Simulation summary

| Crystal | Symmetry | Functional | Calculated direct gap Eg,dir [eV] |
|---|---|---|---|
| tetragonal KRbNa2Se2 | No. 99 | DSH | 3.971 |